Calculated properties

According to DFT-r2SCAN, Mg4Pt2Zn (R-3m) has an average Mg Bader charge of 1.56 e, an average Pt Bader charge of -2.93 e and an average Zn Bader charge of -0.38 e.
According to DFT-r2SCAN, LaEuZr2O7 (lanthanum europium zirconium oxide) (Imma) has an average La Bader charge of 2.17 e, an average Eu Bader charge of 2.10 e, an average Zr Bader charge of 2.68 e and an average O Bader charge of -1.38 e.
At the DFT-r2SCAN level, AgRuF6 (F-43m) shows an average Ag Bader charge of 0.88 e, an average Ru Bader charge of 2.50 e and an average F Bader charge of -0.56 e.
At the r2SCAN+rVV10 level, Ag3(CO3)2 (P-1) shows an average Ag Bader charge of 0.78 e, an average C Bader charge of 2.35 e and an average O Bader charge of -1.18 e.
At the r2SCAN+rVV10 level, CsH2Te (Cmcm) shows an average Cs Bader charge of 0.78 e, an average H Bader charge of -0.02 e and an average Te Bader charge of -0.73 e.
According to DFT-r2SCAN, the La-Pt-Au compound La3Pt2Au3 (Cmcm) has an average La Bader charge of 1.62 e, an average Pt Bader charge of -1.08 e and an average Au Bader charge of -0.90 e.
At the DFT-r2SCAN level, the Sc-Rh-Ag compound Sc2RhAg (P4/mmm) shows an average Sc Bader charge of 1.57 e, an average Rh Bader charge of -1.79 e and an average Ag Bader charge of -1.35 e.
According to DFT-r2SCAN, the Ca-Pt-Zn compound CaPtZn (Pnma) has an average Ca Bader charge of 1.39 e, an average Pt Bader charge of -1.54 e and an average Zn Bader charge of 0.15 e.
At the DFT-r2SCAN level, the Cr-Mn-Ir compound CrMnIr6 (P-6m2) shows an average Cr Bader charge of 1.12 e, an average Mn Bader charge of 0.99 e and an average Ir Bader charge of -0.35 e.
At the DFT-r2SCAN level, the Ag-Au compound AgAu2 (Cmcm) shows an average Ag Bader charge of 0.26 e and an average Au Bader charge of -0.13 e.
At the DFT-r2SCAN level, the Ba-Pd compound Ba3Pd2 (R-3c) shows an average Ba Bader charge of 1.04 e and an average Pd Bader charge of -1.55 e.
According to r2SCAN+rVV10, (C4H10N2)(C6H6O2) (P-1) has an average C Bader charge of 0.22 e, an average H Bader charge of 0.15 e, an average O Bader charge of -1.25 e and an average N Bader charge of -1.11 e.